crystal & symmetry & case & functional & Os isomer shift relative to a ¹⁸⁹Ir source [mm/s] \\
\hline
K$_{3}$BiOs$_{2}$O$_{9}$ & P-3m1 & 189Os Mössbauer spectrum & r2SCAN & -0.71 \\
rhombohedral OsLa$_6$CaI$_{12}$ & R$\bar{3}$, No. 148 & 189Os Mössbauer spectrum & r²SCAN+rVV10 & -3.09 \\